{"compound": "tetragonal Sr₃Te₂S", "space_group": "I4/mmm, No. 139", "method": "r2SCAN+rVV10 shifted to the HSE06 gap", "calculated offset of the absorption onset above the band gap [eV]": 0.52, "direct absorption onset at α = 10 μm⁻¹ [eV]": 3.45, "direct contribution to the absorption coefficient at 589 nm [per μm]": 0.00, "ideal solar cell efficiency η (thickness L = 0.5 μm, direct absorption) [%]": 5.1}
{"compound": "rhombohedral LaMg₂CuAu₄", "space_group": "R3̄m, No. 166", "method": "r²SCAN", "EFG V_zz (La) [×10²¹ V/m²]": -2.24, "La quadrupolar asymmetry parameter η_Q": 0.00, "magnitude of e²qQ/h at the La site [MHz]": 11.2, "position of the highest-frequency peak in the lanthanum NQR spectrum [MHz]": 2.39, "EFG V_zz (Mg) [×10²¹ V/m²]": 1.33, "Mg quadrupolar asymmetry parameter η_Q": 0.00}
{"compound": "WMoSe4", "space_group": "P-6m2", "method": "r2SCAN and r2SCAN+rVV10", "highest linear electro-optical (Pockels) coefficient [pm/V]": 0.26, "largest product of the cubed refractive index and the Pockels coefficient [pm/V]": 15.7, "largest n³r divided by the dielectric constant along the field [pm/V]": 1.02}
{"compound": "monoclinic GaSn₁₆(BF₄)₇F₂₈", "space_group": "Cm, No. 8", "system": "(001) slab", "method": "r2SCAN+rVV10", "specific surface energy [J m-2]": 0.18}
{"compound": "BaCuBS3", "space_group": "C2/m", "method": "r²SCAN", "Ba 5p orbital occupancy per atom": 6.0, "occupied Ba 5p band center relative to the valence band maximum [eV]": -12.57, "Cu 3d orbital occupancy per atom": 9.7, "occupied Cu 3d band center relative to the valence band maximum [eV]": -1.79, "B 2p orbital occupancy per atom": 2.3, "S 3p orbital occupancy per atom": 4.8}
{"compound": "tetragonal Rb₂PaNpO₆", "space_group": "P4/mmm, No. 123", "method": "r²SCAN", "average Bader volume of Rb [Å^3]": 22.3, "average Bader volume of Pa [Å^3]": 15.6, "average Bader volume of Np [Å^3]": 15.1, "average Bader volume of O [Å^3]": 14.8}
{"compound": "orthorhombic Pt₇InB₂", "space_group": "C222, No. 21", "method": "r²SCAN", "spectral width of the hyperbolic regime [eV]": 0.00, "average interband ε₂ between 800 and 2500 nm": 47}
{"compound": "β-Mg3As2", "space_group": "P-3m1", "system": "temperature: 300", "method": "Boltzmann equation in PET-MAD, on a structure that the potential relaxed and DFT didn't", "average κ_L at room temperature (MLIP, BTE) [W/m·K]": 2.40, "maximum directional lattice thermal conductivity κ_lat at room temperature (BTE with MLIP force constants) [W/m·K]": 2.46, "lowest principal lattice thermal conductivity (LTC) at room temperature from a phonon BTE calculation with a machine learning potential (MLP) [W/m·K]": 2.38, "max-to-min anisotropy ratio of the phonon thermal conductivity at room temperature from BTE calculations with a machine-learned force field": 1.03, "average lattice thermal conductivity without isotope scattering at room temperature from the Boltzmann transport equation with a machine-learned interatomic potential [W/m·K]": 2.43, "MLIP-predicted mean relative line width of the phonon modes at room temperature from the Peierls-Boltzmann equation [%]": 3.69}